## tungsten disulfide (0001) (P6₃/mmc) covered by tungsten monoboride (001) (I4₁/amd)
r2SCAN+rVV10 results
remark: this method failed a lab check: work of separation
W_sep: 0.65 J m⁻²

## trigonal AgCoIrF₆ [No. 163]
HSE06 results
calculated bandgap: 3.82 eV

## Au2SnSb [P4/mmm]
r²SCAN results
plasma frequency: 9.39 eV
root-mean-square Fermi velocity: 13.4 ×10⁵ m/s
ρ·λ: 7.76 ×10⁻¹⁶ Ω m²
minimum unscreened plasma frequency: 9.12 eV
largest principal plasma frequency: 9.52 eV
ρ0λ along the best axis: 7.50 ×10⁻¹⁶ Ω m²

## tetragonal NbPd [No. 129]
PET-OMat-S (machine-learned potential) results
remark: without LO-TO splitting
ω_max(Γ): 220 cm⁻¹